Simulation summary

Hf3TaBi2As2 (space group #156); r2SCAN; density of states within about 0.2 eV of the Fermi level 0.347 states/eV per atom; shear modulus (Hill average) 57.63 GPa; Young's modulus (Hill average) 148.7 GPa; elastic constant C11 163.8 GPa; elastic constant C12 87.21 GPa; elastic constant C13 94.20 GPa